Calculated properties

- CdI2-type cobalt dibromide: rev-vdW-DF2 cell volume V (Z = 1) 70.86 Å³
- SnGeSiN$_{4}$ (Pm): MACE-MPA-0 (machine-learned potential) cell volume V 185.8 Å³, number of atoms in the cell 14